1. Sr2Ag3AuIn4 [P-4m2]: r²SCAN unscreened plasma energy of free electrons 5.05 eV, least unscreened plasma energy over polarisations 2.91 eV, lowest plasmon 9.44 eV, plasmonic quality −ε1/ε2 at 633 nm 1.3, sunlight absorbed by an opaque piece 28 %, daylight through a 10 nm film 38 %
2. Ba2RhIrN2 [Pmmm]: r²SCAN unscreened plasma energy of free electrons 5.01 eV, least unscreened plasma energy over polarisations 1.32 eV, lowest plasmon 11.21 eV, plasmonic quality −ε1/ε2 at 633 nm 0.07, sunlight absorbed by an opaque piece 47 %